Task: estimate the PET-OMat-S (machine-learned potential) result for tetragonal TiMn4Mo5 (P4/mmm, tetragonal).
Answer: unit-cell volume (10 atoms) 138.6 Å³ and volume per atom 13.86 Å³

Task: estimate the LDA result for orthorhombic La4AsTe3 (Cmmm, orthorhombic).
Answer: unit-cell volume 495.2 Å³ and number of formula units Z 2

Task: estimate the PW91 result for orthorhombic ordered Sc2RuIn0.5Al0.5 (Pmmm, orthorhombic).
Answer: unit-cell volume (8 atoms) 151.2 Å³

Q: What does PBEsol give for trigonal RaBa3Nb2O9 (P321, trigonal)?
A: The unit-cell volume is 251.0 Å³ and the number of formula units Z is 1.

Q: What does r²SCAN give for orthorhombic Hf3NiIr2ZnAl2 (Amm2, orthorhombic)?
A: The unit-cell volume (Z = 2) is 294.1 Å³.

Q: What does r²SCAN+U give for monoclinic AgV2O5 (C2, monoclinic)?
A: The unit-cell volume (Z = 4) is 444.5 Å³.

Task: estimate the r²SCAN result for tetragonal La2BiSbO8 (I-4, tetragonal).
Answer: unit-cell volume 352.2 Å³, number of atoms in the cell 24 and volume per atom 14.67 Å³

Q: What does MACE-MPA-0 (machine-learned potential) give for tetragonal Mn3CoSn8 (P422, tetragonal)?
A: The unit-cell volume (12 atoms) is 239.9 Å³ and the volume per atom is 19.99 Å³.